crystal  symmetry  functional  result
ZrHf5C3N3  Cm  SCAN  conventional cell volume (Z = 2) 286.2 Å³; volume per atom 11.93 Å³
ScGaO<sub>3</sub>  Cm  DFT (PBE)  conventional cell volume 233.1 Å³; number of formula units Z 4
Mg4Ni5Sb4  R3m  r2SCAN+rVV10  conventional cell volume (hexagonal axes) 658.7 Å³; number of formula units Z 3
Pb4CdTe2Se3  Cm  BEEF-vdW  conventional cell volume (20 atoms) 651.5 Å³
SnSi<sub>5</sub>  P2<sub>1</sub>/m  DFT (PBEsol)  conventional cell volume (12 atoms) 265.6 Å³
Mn3SnC  Pm-3m  DFT (r2SCAN)  conventional cell volume (Z = 1) 68.80 Å³; volume per atom 13.76 Å³
magnesium telluride  P6<sub>4</sub>22  DFT (PBE)  conventional cell volume 182.6 Å³; number of formula units Z 3
Tm<sub>2</sub>O<sub>2</sub>Te  P-3m1  DFT (r2SCAN)  conventional cell volume 90.20 Å³; number of formula units Z 1; volume per atom 18.04 Å³
VS<sub>2</sub>Br<sub>2</sub>  P-1  r2SCAN+rVV10  conventional cell volume (Z = 2) 233.1 Å³; volume per atom 23.31 Å³
RhNiZn<sub>2</sub>  P4/mmm  PET-OMat-S (machine-learned potential)  conventional cell volume 52.05 Å³; number of atoms in the cell 4
TlIF6  R-3m  DFT (LDA)  conventional cell volume (hexagonal axes) 389.0 Å³; number of atoms in the cell 24
In4TeS3  Fmm2  DFT (LDA)  conventional cell volume 798.3 Å³; number of formula units Z 4
K<sub>2</sub>CdSiSe<sub>4</sub>  I-42m  PET-OMAD-S (machine-learned potential)  conventional cell volume (Z = 2) 421.7 Å³
Ba<sub>2</sub>NbTiO<sub>6</sub>  P4/mmm  DFT (PBEsol)  conventional cell volume 131.0 Å³; number of formula units Z 1
PrNiC<sub>2</sub>  Amm2  DFT (r2SCAN)  conventional cell volume 108.2 Å³; number of formula units Z 2
Ti3Ni2Zn  P4/mmm  DFT (PBEsol)  conventional cell volume (6 atoms) 82.16 Å³
cadmium thiochromite thiospinel  -  PET-OMat-S (machine-learned potential)  conventional cell volume (56 atoms) 1098 Å³
ZrNiSi  Imm2  DFT (PBEsol)  conventional cell volume (12 atoms) 176.4 Å³
Lu<sub>2</sub>CuO<sub>4</sub>  I4/mmm  DFT (PBEsol)  conventional cell volume 162.1 Å³; number of formula units Z 2; volume per atom 11.58 Å³
Ga<sub>4</sub>AlBP<sub>6</sub>  Cm  MACE-MPA-0 (machine-learned potential)  conventional cell volume (Z = 2) 463.4 Å³
Sr<sub>2</sub>ScTaO<sub>6</sub>  P2<sub>1</sub>/c  DFT (r2SCAN)  conventional cell volume 261.8 Å³; number of atoms in the cell 20
Ge3N4  I-43d  DFT (PBEsol)  conventional cell volume 315.5 Å³; number of atoms in the cell 28
beta′-molybdic oxide  -  r2SCAN+U  conventional cell volume 428.2 Å³; number of formula units Z 8
Fe2CoIr  P4/mmm  r2SCAN+rVV10  conventional cell volume (Z = 1) 50.24 Å³